AK13 run on CsIrTe2 [P-3m1] (remark: doubtful) finished: me* = 0.74 mₑ
r2SCAN+U run on Ce₂NCl₂F [No. 72] finished: E_hull = 0.0 meV per atom, density ρ = 5.36 g cm⁻³